Calculated properties

We ran r2SCAN+rVV10 on Li2ThBr6 (P-31m, #162) and found that its main component Vzz of the EFG tensor at Li is -0.006 ×10²¹ V/m², its Li-site field-gradient asymmetry parameter is 0.00, its Li quadrupolar coupling magnitude is 0.0054 MHz, its highest nuclear quadrupole resonance frequency of lithium is 0.0027 MHz, its main component Vzz of the EFG tensor at Th is 10.6 ×10²¹ V/m² and its Th-site field-gradient asymmetry parameter is 0.00.
When Sc4Ni2Cu (R-3m, #166) is calculated with r2SCAN meta-GGA, the main component Vzz of the EFG tensor at Ni is 0.98 ×10²¹ V/m², the Ni-site field-gradient asymmetry parameter is 0.00, the Ni quadrupolar coupling magnitude is 3.83 MHz, the highest nuclear quadrupole resonance frequency of nickel is 1.92 MHz, the main component Vzz of the EFG tensor at Cu is 0.20 ×10²¹ V/m² and the Cu-site field-gradient asymmetry parameter is 0.00.
When LaAu2Ga3 (P6/mmm) is calculated with r2SCAN meta-GGA, the main component Vzz of the EFG tensor at La is 8.54 ×10²¹ V/m², the La-site field-gradient asymmetry parameter is 0.00, the La quadrupolar coupling magnitude is 42.5 MHz, the highest nuclear quadrupole resonance frequency of lanthanum is 9.11 MHz, the main component Vzz of the EFG tensor at Ga is 3.15 ×10²¹ V/m² and the Ga-site field-gradient asymmetry parameter is 0.56.
We ran r2SCAN+rVV10 on Cs6AlAs3 (P21/m) and found that its main component Vzz of the EFG tensor at Al is 4.73 ×10²¹ V/m², its Al-site field-gradient asymmetry parameter is 0.12, its Al quadrupolar coupling magnitude is 16.8 MHz and its highest nuclear quadrupole resonance frequency of aluminum is 5.01 MHz.
We ran r2SCAN+U+rVV10 on Ni(UO2)2(AsO4)2·12H2O (P-1) and found that its main component Vzz of the EFG tensor at Ni is 1.55 ×10²¹ V/m², its Ni-site field-gradient asymmetry parameter is 0.79, its Ni quadrupolar coupling magnitude is 6.07 MHz, its highest nuclear quadrupole resonance frequency of nickel is 3.34 MHz, its main component Vzz of the EFG tensor at As is 0.80 ×10²¹ V/m² and its As-site field-gradient asymmetry parameter is 0.41.
We ran r2SCAN+U on Cr2O(PO4) (C2/c) and found that its main component Vzz of the EFG tensor at P is 2.41 ×10²¹ V/m² and its P-site field-gradient asymmetry parameter is 0.67.
We ran r2SCAN+U on gamma-Fe2WO6 and found that its main component Vzz of the EFG tensor at W is 10.2 ×10²¹ V/m² and its W-site field-gradient asymmetry parameter is 0.12.
We ran r2SCAN meta-GGA on NdYCu2O4 (P-3m1) and found that its main component Vzz of the EFG tensor at Y is 13.6 ×10²¹ V/m², its Y-site field-gradient asymmetry parameter is 0.00, its main component Vzz of the EFG tensor at Cu is -9.17 ×10²¹ V/m², its Cu-site field-gradient asymmetry parameter is 0.00, its Cu quadrupolar coupling magnitude is 48.8 MHz and its highest nuclear quadrupole resonance frequency of copper is 24.4 MHz.
We ran r2SCAN+U on SrAcVO4 (I4mm, #107) and found that its main component Vzz of the EFG tensor at Sr is -3.13 ×10²¹ V/m², its Sr-site field-gradient asymmetry parameter is 0.00, its Sr quadrupolar coupling magnitude is 23.1 MHz, its highest nuclear quadrupole resonance frequency of strontium is 3.85 MHz, its main component Vzz of the EFG tensor at Ac is -24.2 ×10²¹ V/m² and its Ac-site field-gradient asymmetry parameter is 0.00.
When CrF3 (P4/mbm) is calculated with r2SCAN+U, the main component Vzz of the EFG tensor at Cr is 0.117 ×10²¹ V/m², the Cr-site field-gradient asymmetry parameter is 0.00, the Cr quadrupolar coupling magnitude is 0.424 MHz and the highest nuclear quadrupole resonance frequency of chromium is 0.212 MHz.
We ran r2SCAN+rVV10 on ScPSe2S2 (P-1, #2) and found that its main component Vzz of the EFG tensor at Sc is 1.69 ×10²¹ V/m², its Sc-site field-gradient asymmetry parameter is 0.94, its Sc quadrupolar coupling magnitude is 9.01 MHz, its highest nuclear quadrupole resonance frequency of scandium is 1.75 MHz, its main component Vzz of the EFG tensor at P is -1.33 ×10²¹ V/m² and its P-site field-gradient asymmetry parameter is 0.37.
When Sr6As2PSe (P21/c, #14) is calculated with r2SCAN+rVV10, the main component Vzz of the EFG tensor at As is -5.28 ×10²¹ V/m², the As-site field-gradient asymmetry parameter is 0.76, the As quadrupolar coupling magnitude is 39.7 MHz, the highest nuclear quadrupole resonance frequency of arsenic is 21.7 MHz, the main component Vzz of the EFG tensor at P is 2.75 ×10²¹ V/m² and the P-site field-gradient asymmetry parameter is 0.79.
When Cs2PbCu2Br6 (C2/m) is calculated with r2SCAN+rVV10, the main component Vzz of the EFG tensor at Cu is 9.90 ×10²¹ V/m², the Cu-site field-gradient asymmetry parameter is 0.00, the Cu quadrupolar coupling magnitude is 52.7 MHz and the highest nuclear quadrupole resonance frequency of copper is 26.3 MHz.
When CsRb2CaBr5 (Immm) is calculated with r2SCAN+rVV10, the main component Vzz of the EFG tensor at Cs is 3.40 ×10²¹ V/m², the Cs-site field-gradient asymmetry parameter is 0.73, the Cs quadrupolar coupling magnitude is 0.282 MHz, the highest nuclear quadrupole resonance frequency of cesium is 0.057 MHz, the main component Vzz of the EFG tensor at Rb is -2.71 ×10²¹ V/m² and the Rb-site field-gradient asymmetry parameter is 0.16.
When Sr2AlSbSe5 (Cmc21, #36) is calculated with r2SCAN+rVV10, the main component Vzz of the EFG tensor at Al is -1.07 ×10²¹ V/m², the Al-site field-gradient asymmetry parameter is 0.45, the Al quadrupolar coupling magnitude is 3.81 MHz, the highest nuclear quadrupole resonance frequency of aluminum is 1.10 MHz, the main component Vzz of the EFG tensor at Sb is -11.3 ×10²¹ V/m² and the Sb-site field-gradient asymmetry parameter is 0.07.
When FrMgFeF6 (Imma, #74) is calculated with r2SCAN+U, the main component Vzz of the EFG tensor at Fe is 4.27 ×10²¹ V/m² and the Fe-site field-gradient asymmetry parameter is 0.11.
When (HBr)2(HI) (Cmc21, #36) is calculated with r2SCAN+rVV10, the main component Vzz of the EFG tensor at I is 81.4 ×10²¹ V/m², the I-site field-gradient asymmetry parameter is 0.29, the I quadrupolar coupling magnitude is 1354 MHz, the highest nuclear quadrupole resonance frequency of iodine is 400 MHz, the main component Vzz of the EFG tensor at Br is 62.3 ×10²¹ V/m² and the Br-site field-gradient asymmetry parameter is 0.16.
When CePuH4 (P4/mmm) is calculated with r2SCAN meta-GGA, the main component Vzz of the EFG tensor at H is 0.07 ×10²¹ V/m², the H quadrupolar coupling magnitude is 0.0048 MHz and the highest nuclear quadrupole resonance frequency of hydrogen is 0.0044 MHz.
When BaRh2In (P63/mmc, #194) is calculated with r2SCAN meta-GGA, the main component Vzz of the EFG tensor at Ba is -13.6 ×10²¹ V/m², the Ba-site field-gradient asymmetry parameter is 0.00, the Ba quadrupolar coupling magnitude is 77.7 MHz, the highest nuclear quadrupole resonance frequency of barium is 38.8 MHz, the main component Vzz of the EFG tensor at Rh is 0.58 ×10²¹ V/m² and the Rh-site field-gradient asymmetry parameter is 0.00.
When Ti2MnFeIr2Al2 (P-4m2, #115) is calculated with r2SCAN meta-GGA, the main component Vzz of the EFG tensor at Ti is -0.84 ×10²¹ V/m², the Ti-site field-gradient asymmetry parameter is 0.49, the Ti quadrupolar coupling magnitude is 5.03 MHz, the highest nuclear quadrupole resonance frequency of titanium is 1.05 MHz and the Mn-site field-gradient asymmetry parameter is 0.00.
When Mg2HfTiRh4 (P4/mmm, #123) is calculated with r2SCAN meta-GGA, the main component Vzz of the EFG tensor at Hf is 0.24 ×10²¹ V/m², the Hf-site field-gradient asymmetry parameter is 0.00, the Hf quadrupolar coupling magnitude is 19.5 MHz, the highest nuclear quadrupole resonance frequency of hafnium is 4.17 MHz, the main component Vzz of the EFG tensor at Ti is -0.12 ×10²¹ V/m² and the Ti-site field-gradient asymmetry parameter is 0.00.
When NaTlCaBr6 (P-31c) is calculated with r2SCAN+rVV10, the main component Vzz of the EFG tensor at Na is -0.022 ×10²¹ V/m², the Na-site field-gradient asymmetry parameter is 0.00, the Na quadrupolar coupling magnitude is 0.055 MHz, the highest nuclear quadrupole resonance frequency of sodium is 0.027 MHz, the main component Vzz of the EFG tensor at Tl is -0.188 ×10²¹ V/m² and the Tl-site field-gradient asymmetry parameter is 0.00.
When Y2S3 (R-3c, #167) is calculated with r2SCAN+rVV10, the main component Vzz of the EFG tensor at Y is 1.03 ×10²¹ V/m², the Y-site field-gradient asymmetry parameter is 0.00, the main component Vzz of the EFG tensor at S is -1.99 ×10²¹ V/m², the S-site field-gradient asymmetry parameter is 0.13, the S quadrupolar coupling magnitude is 3.35 MHz and the highest nuclear quadrupole resonance frequency of sulfur is 1.68 MHz.
When TaNiTe2 (Pmna, #53) is calculated with r2SCAN+rVV10, the main component Vzz of the EFG tensor at Ni is 1.47 ×10²¹ V/m², the Ni-site field-gradient asymmetry parameter is 0.51, the Ni quadrupolar coupling magnitude is 5.74 MHz, the highest nuclear quadrupole resonance frequency of nickel is 2.99 MHz, the main component Vzz of the EFG tensor at Ta is 17.3 ×10²¹ V/m² and the Ta-site field-gradient asymmetry parameter is 0.12.
When Ag2SnF6 (P42/mnm, #136) is calculated with r2SCAN meta-GGA, the main component Vzz of the EFG tensor at Ag is -2.07 ×10²¹ V/m², the Ag-site field-gradient asymmetry parameter is 0.93, the main component Vzz of the EFG tensor at Sn is 2.32 ×10²¹ V/m² and the Sn-site field-gradient asymmetry parameter is 0.24.
We ran r2SCAN+rVV10 on Rb2SnSeS2 (C2/m, #12) and found that its main component Vzz of the EFG tensor at Sn is -13.8 ×10²¹ V/m², its Sn-site field-gradient asymmetry parameter is 0.84, its main component Vzz of the EFG tensor at Se is 39.1 ×10²¹ V/m² and its Se-site field-gradient asymmetry parameter is 0.03.
We ran r2SCAN+rVV10 on Co(C4H6N8)(N3)2 (P-1, #2) and found that its main component Vzz of the EFG tensor at Co is -12.7 ×10²¹ V/m², its Co-site field-gradient asymmetry parameter is 0.51, its Co quadrupolar coupling magnitude is 129 MHz and its highest nuclear quadrupole resonance frequency of cobalt is 26.9 MHz.
We ran r2SCAN meta-GGA on Cu5ZnIn2 (P4/mmm) and found that its main component Vzz of the EFG tensor at Zn is -0.11 ×10²¹ V/m², its Zn-site field-gradient asymmetry parameter is 0.00, its Zn quadrupolar coupling magnitude is 0.322 MHz and its highest nuclear quadrupole resonance frequency of zinc is 0.097 MHz.
We ran r2SCAN+U on Ba2TaVO6 (I4/mmm) and found that its main component Vzz of the EFG tensor at Ba is 1.23 ×10²¹ V/m², its Ba-site field-gradient asymmetry parameter is 0.00, its Ba quadrupolar coupling magnitude is 7.03 MHz, its highest nuclear quadrupole resonance frequency of barium is 3.52 MHz, its main component Vzz of the EFG tensor at Ta is -7.42 ×10²¹ V/m² and its Ta-site field-gradient asymmetry parameter is 0.00.
We ran r2SCAN meta-GGA on V12MoGe3 (Pmmm, #47) and found that its main component Vzz of the EFG tensor at Mo is -3.88 ×10²¹ V/m², its Mo-site field-gradient asymmetry parameter is 0.75, its Mo quadrupolar coupling magnitude is 2.06 MHz and its highest nuclear quadrupole resonance frequency of molybdenum is 0.569 MHz.
We ran r2SCAN meta-GGA on WCrB (Pnma, #62) and found that its main component Vzz of the EFG tensor at B is 0.32 ×10²¹ V/m², its B-site field-gradient asymmetry parameter is 0.27, its B quadrupolar coupling magnitude is 0.316 MHz and its highest nuclear quadrupole resonance frequency of boron is 0.160 MHz.
We ran r2SCAN meta-GGA on Zr2FePtBi2 (I-42d, #122) and found that its main component Vzz of the EFG tensor at Bi is -20.9 ×10²¹ V/m², its Bi-site field-gradient asymmetry parameter is 0.73, its Bi quadrupolar coupling magnitude is 213 MHz and its highest nuclear quadrupole resonance frequency of bismuth is 33.9 MHz.